Simulation summary

Compound  Symmetry  Functional  Calculated E_g [eV]
YScAuAg  P4mm  SCAN+rVV10  0.00
Ba2LaAsO6  Fm-3m, cubic  DFT-HSE06  5.65